compound, symmetry, case, theory, remark, result
Mg2Y, P6/mmm, -, HISS, -, DOS within ~0.2 eV of EF 0.776 states/eV per atom; Fermi-surface average of vF 5.178 10⁵ m/s; GH 29.82 GPa; aggregate Young's modulus Y (VRH) 71.95 GPa; C11 94.47 GPa; C12 15.42 GPa
Rh5In6, Immm, "(001) surface, 13.6 Å film", DFT-r2SCAN, -, DOS within ~0.2 eV of EF 0.410 states/eV per atom
CuSiP2, I-42d, -, HSE03, -, DOS within ~0.2 eV of EF 0.492 states/eV per atom
W4Pt, R-3m, lattice fixed to that of V4Pt, DFT (LDA), -, DOS within ~0.2 eV of EF 0.780 states/eV per atom
CoAgCu, C2/m, "(110) slab, slab thickness = 10.1 Å", DFT-r2SCAN, -, DOS within ~0.2 eV of EF 0.469 states/eV per atom; spin polarisation of the electronic states near the Fermi level -42.32 %; largest atomic spin magnetic moment 2.061 μ_B
Sc6RuTe2, P-62m, -, DFT-PBEsol, "doubtful: the cells may differ in a second way, such as a distortion that only some of them made, so their differences needn't come from the stated change", DOS within ~0.2 eV of EF 1.031 states/eV per atom
Ru2CoNiSi4, Cmmm, "(010)-plane biaxial strain: +1.5%, cell clamped out of plane", DFT-r2SCAN, "doubtful: the average over energy may be far from the value at the Fermi level itself, and can even change the other way", DOS within ~0.2 eV of EF 0.621 states/eV per atom
Ta4NbW, C2/m, +1.6% biaxial strain in the (010) plane, optB86b-vdW, -, DOS within ~0.2 eV of EF 1.196 states/eV per atom